DFT results

## monoclinic IOCl (P2₁/c)
r2SCAN+rVV10 results
mh* along b: 1.9 m₀
m* of holes at 13° from the a-axis: 2.5 m₀
hole eff. mass (13° from ab-plane normal): 4.6 m₀

## monoclinic Na₂TlOsBr₈ (P2/m)
r2SCAN+rVV10 results
hole effective mass along a direction 5° from [101̄]: 4.1 m₀
hole effective mass along a direction 4° from [101]: 7.9 m₀
mh* along b: 15 m₀